Computed values

[PET-MAD-S 1.6 (machine-learned potential)] Ba₃MgN (Pm-3m): ΔHf = -0.31 eV/atom
[WC] Mg₂GeO₄ (magnesium orthogermanate) (Fd-3m): ΔHf = -2.47 eV/atom
[DFT-r2SCAN] Sc₂ZrPd (P4/mmm): ΔHf = -0.45 eV/atom
[DFT-r2SCAN] Sc5SbTe5 (C2/m): ΔHf = -1.36 eV/atom
[DFT (LDA)] Cu2ZnGeTe2Se2 (P1) (remark: doubtful: it includes the strain energy of another functional's geometry): ΔHf = -0.23 eV/atom
[r2SCAN+U] SrEu₂NpO₆ (C2/m): ΔHf = -3.26 eV/atom
[optB86b-vdW] GeSe₂ (germanium diselenide) (P-3m1): ΔHf = -0.14 eV/atom; vs experiment: GeSe2 (phase not stated): formation enthalpy -93.2 kJ/mol (298.15 K)
[r2SCAN+rVV10] B5C2 (C2): ΔHf = -0.06 eV/atom
[DFT-HSE06] Ge3Pb2C3 (Fmm2): ΔHf = 1.00 eV/atom
[DFT-r2SCAN] Nb₃In (Cmcm): ΔHf = -0.07 eV/atom
[r2SCAN+rVV10] C4H5IN4O2 (P-1): ΔHf = 0.01 eV/atom
[DFT-r2SCAN] Zr₆ON₂ (Pnnm): ΔHf = -1.55 eV/atom
[r2SCAN+rVV10] K₂BaUTe₄ (P2/m): ΔHf = -1.42 eV/atom
[r2SCAN+rVV10] SrFe₂F₆ (P-31m): ΔHf = -2.92 eV/atom
[DFT-r2SCAN] SrNiZn₂ (Cmcm): ΔHf = -0.23 eV/atom
[SevenNet-l3i5 (machine-learned potential)] β-aluminum titanate: ΔHf = -3.02 eV/atom; vs experiment: formation enthalpy -2607.1 kJ/mol (rhomb, 298 K)